## Sc-Mg-Ag-Au compound Sc2Mg3AgAu2 in P-4m2
r²SCAN results
DOS at the Fermi level (SOC included): 0.48 per eV per atom

## Ni-Pt-Cu compound NiPt2Cu in P4/mmm
r²SCAN results
DOS at the Fermi level (SOC included): 0.72 per eV per atom
cohesive energy with SOC: 4.81 eV per atom

## Sr-Mg-Au compound Sr2MgAu in Amm2
r²SCAN results
DOS at the Fermi level (SOC included): 0.65 per eV per atom

## strontium rhodium antimonide (Sr3Rh4Sb4) in I-43m
r²SCAN results
DOS at the Fermi level (SOC included): 0.50 per eV per atom

## Ta-W-Ir compound Ta3WIr4 in Pmmm
r²SCAN results
DOS at the Fermi level (SOC included): 0.54 per eV per atom
cohesive energy with SOC: 7.54 eV per atom

## thallium calcium cerium selenide (Tl3Ca2CeSe6) in C2/m
r2SCAN+rVV10 results
DOS at the Fermi level (SOC included): 0.53 per eV per atom

## Cr2ZrTaO8 in Cmmm
r2SCAN+U results
DOS at the Fermi level (SOC included): 0.26 per eV per atom

## Ir-Al compound Ir7Al in Fm-3m
r²SCAN results
DOS at the Fermi level (SOC included): 0.70 per eV per atom
cohesive energy with SOC: 6.29 eV per atom